Formula, Symmetry, System, experiment, Theory, Remark, Result
Hg3O2Cl2, P2_1/c, conduction electrons, -, r2SCAN + SOC, "The undoped crystal's own electrons and holes change the coefficient by 10 μV/K or more up to 10¹⁸ per cm³ at 600 K and up to 10¹⁹ at 900 K, and the second set's often at heavier doping and lower temperature too. Those values hang on the gap, and on giving electrons and holes the same relaxation time. r2SCAN usually makes a gap too narrow. HSE06 gives these bands a gap of 1.29 eV", Seebeck coefficient at 900 K (doping 1e+18 per cm³) -256 μV/K; Seebeck coefficient at 900 K (doping 1e+19 per cm³) -250 μV/K; Seebeck coefficient at 900 K (doping 1e+20 per cm³) -111 μV/K
RhPS, P2_13, -, "RhPS (pyrite type): density = 6.14 g/cm³ (298 K, X-ray density)", DFT-r2SCAN, -, energy above hull 17 meV/atom; cohesive energy 4.78 eV/atom; density 6.07 g/cm³
Sr2Au4InGa3, P-4m2, "V_Sr^0, simulation box of 30 atoms", -, MS1, -, density of states within about 0.4 eV of the Fermi level 0.431 states/eV per atom
Ba3Y2F12, P4/mbm, -, -, DFT-r2SCAN, -, isochoric specific heat at 298 K 0.463 J/(g K)
CaYb(CN2)I2, Cm, -, -, DFT-HSE06, -, theoretical least direct gap 3.07 eV; theoretical band gap with spin-orbit coupling 2.45 eV; theoretical least direct gap with spin-orbit coupling 2.47 eV
WCuAl4, P4/mmm, -, -, MACE-MPA-0 (machine-learned potential), -, lowest optical phonon at the zone centre (negative if imaginary) 118.3 cm⁻¹
Tl2SrCrCl6, P-1, -, -, r2SCAN+U+rVV10, -, volume 28.1 Å³ per atom
double perovskite Sr2InTaO6, -, "Sr_In, growth conditions giving the lowest defect formation energy", -, r2SCAN with HSE06 band edges, further charges may be stable, formation energy with Fermi level in mid gap 0.13 eV
TiV2Rh, F-43m, -, -, r2SCAN + SOC, -, "orbital moments (spins along a, Rh) 0.010 μB"
BaWF6, Fm-3m, uniaxially strained by +2% along [001], -, vdW-DF3-opt1, -, volume 23.9 Å³ per atom
Na5InI6, C2/m, -, -, r2SCAN+rVV10, -, nearest neighbours (Na–I) 3.12 Å; nearest neighbours (In–I) 3.38 Å
"amorphous Nb–Ti–La–O (16.2 at.% Nb, 8.6 at.% Ti, 7 at.% La and 68.2 at.% O)", -, -, -, r2SCAN+rVV10, a learned potential made the glass, Cahill-Pohl minimum thermal conductivity at 300 K 0.90 W/(m K); Cahill-Pohl minimum thermal conductivity at high temperature 1.0 W/(m K); longitudinal speed of sound 5.02 km/s; transverse speed of sound 2.61 km/s
CuIrAsO6, P-31c, -, -, DFT-r2SCAN, -, formation energy -0.91 eV per atom
CsBeCl3, C2/m, -, -, r2SCAN+rVV10, -, mean phonon frequency (Cs) 56 cm-1; mean phonon frequency (Be) 498 cm-1; mean phonon frequency (Cl) 164 cm-1
Ba2AgBi, Fm-3m, conduction electrons, -, r2SCAN + SOC, "The undoped crystal's own electrons and holes change the coefficient by 10 μV/K or more up to 10¹⁸ per cm³ at 300 K, up to 10¹⁹ at 600 K and up to 10²⁰ at 900 K, and the second set's often at heavier doping and lower temperature too. Those values hang on the gap, and on giving electrons and holes the same relaxation time. r2SCAN usually makes a gap too narrow. HSE06 gives these bands a gap of 0.23 eV", Seebeck coefficient at 900 K (doping 1e+18 per cm³) -17 μV/K; Seebeck coefficient at 900 K (doping 1e+19 per cm³) -51 μV/K; Seebeck coefficient at 900 K (doping 1e+20 per cm³) -179 μV/K; Seebeck coefficient at 900 K (doping 1e+21 per cm³) -77 μV/K
PbCd2ZnSe4, Pm, (001) in-plane biaxial strain of +2.4%, -, DFT-PBEsol, -, volume 28.5 Å³ per atom